DFT results

1. AlB2-type yttrium diboride: vdW-DF3-opt2 cell volume V (3 atoms) 35.88 Å³
2. indium(III) sulfide (I4_1md): LDA unit cell volume 568.5 Å³, number of formula units Z 4
3. CdBeS2 (Pna21): r2SCAN volume of the conventional unit cell 305.8 Å³, number of formula units Z 4
4. ordered In0.5Ga0.5P0.5Sb0.5 (R3m): PBE volume of the unit cell (hexagonal axes, 12 atoms) 337.8 Å³
5. aluminum nitride (R3m): PET-OMAD-S (machine-learned potential) unit cell volume (hexagonal axes, 30 atoms) 314.6 Å³, volume per atom 10.49 Å³
6. Heusler SnHfNi2: r2SCAN0 unit cell volume 237.9 Å³, number of formula units Z 4
7. OsSmGe3 (I4mm): PBEsol cell volume V (10 atoms) 193.1 Å³
8. Pb2LiKS3 (Cm): r2SCAN volume of the unit cell 419.4 Å³, number of atoms in the cell 14
9. AgHS (Aem2): rVV10 cell volume 225.4 Å³, number of atoms in the cell 12, volume per atom 18.79 Å³
10. WCr4C4N (R-3m): SevenNet-0 (machine-learned potential) volume of the unit cell (hexagonal axes) 267.5 Å³, number of atoms in the cell 30, volume per atom 8.917 Å³
11. WNbCsO5F2 (P1): r2SCAN+rVV10 unit cell volume 484.2 Å³, number of atoms in the cell 30
12. MnRb2I4 (I4/mmm): LDA (remark: not the ground state) conventional cell volume (Z = 2) 541.0 Å³
13. Ag2Cs4F13 (Cmmm): r2SCAN unit cell volume (Z = 2) 739.5 Å³
14. Nb2B3 (Cmcm): PBE volume of the unit cell (20 atoms) 202.8 Å³, volume per atom 10.14 Å³
15. In2Al4As5Sb (P3m1): PET-OMAD-S (machine-learned potential) unit cell volume 307.3 Å³, number of formula units Z 1
16. cubic PTO: PET-OMAD-S+D3(BJ) (machine-learned potential) volume of the unit cell 59.03 Å³, number of atoms in the cell 5, volume per atom 11.81 Å³
17. H2P2ZrO6 (P-3m1): HSE06+D3 conventional cell volume (Z = 1) 141.6 Å³
18. Ba2SrSc (Pmmm): LDA unit cell volume (Z = 1) 162.5 Å³
19. InPN2 (P3m1): vdW-DF-C09 unit cell volume 55.92 Å³, number of formula units Z 1, volume per atom 13.98 Å³
20. zinc silicate (I-42d): HSE06 volume of the conventional unit cell (Z = 4) 319.8 Å³, volume per atom 11.42 Å³
21. SbGa4AlN6 (P3m1): PBE unit-cell volume 150.2 Å³, number of formula units Z 1
22. TlTe2 (R-3m): r2SCAN unit cell volume (hexagonal axes, 18 atoms) 650.9 Å³
23. Sn3As2S6 (P-3): LDA volume of the conventional unit cell (Z = 1) 262.5 Å³, volume per atom 23.86 Å³
24. CaAuAgGeTe4 (I-4): GAM volume of the conventional unit cell (Z = 2) 592.9 Å³, volume per atom 37.06 Å³
25. AlHfTi6 (P-6m2): r2SCAN volume of the conventional unit cell 141.7 Å³, number of atoms in the cell 8
26. Lu3O (P6_322): optPBE-vdW cell volume (Z = 2) 170.5 Å³
27. W3Se2S4 (Cmcm): r2SCAN+rVV10 cell volume V 684.4 Å³, number of formula units Z 4, volume per atom 19.01 Å³
28. ZrSi5C6 (P3m1): GFN1-xTB (tight binding) volume of the conventional unit cell 146.1 Å³, number of formula units Z 1
29. Bi3Pd12Mn (P4/mmm): r2SCAN volume of the unit cell (16 atoms) 266.2 Å³
30. TiW3Nb2C6 (P4mm): PET-OMat-S (machine-learned potential) unit cell volume 129.3 Å³, number of formula units Z 1
31. TiV2O6 (P2/c): r2SCAN+U unit-cell volume 838.1 Å³, number of formula units Z 8
32. HfAl2CaO6 (Imm2): PBE unit cell volume (20 atoms) 205.0 Å³, volume per atom 10.25 Å³